First-principles data

1. NaSb5O8 in P-1, no. 2: r²SCAN distance to the next valence band 0.10 eV
2. B33 TiNi in Cmcm, dilute Mn solute: r²SCAN (remark: it replaces Ti; with a chemical potential of -0.27 eV for the replaced atom) heat of solution from its element 0.39 eV
3. HfNbZn6 in P4/mmm, no. 123: GGA-PBEsol formation energy -0.18 eV per atom
4. TaCrC in P3m1, no. 156: AM05 density of states within about 0.2 eV of the Fermi level 0.431 states/eV per atom, mean Fermi velocity 3.949 10⁵ m/s
5. LaCoIn2Te in P4/mmm: r2SCAN+rVV10 volume 25.2 Å³ per atom
6. KMgBr2Cl in P21/m, no. 11: r2SCAN+rVV10 distance to the next valence band 0.11 eV
7. ScB3N4 in Amm2, no. 38, Ima2 configuration: r²SCAN reflectance at 589 nm 19.13 %, refractive index at 589 nm 2.552, extinction coefficient at 589 nm 0.078, refractive index at 193 nm 2.421
8. U2SbTe in R-3m, no. 166: r2SCAN+rVV10 shear modulus 28 GPa, Young's modulus 72 GPa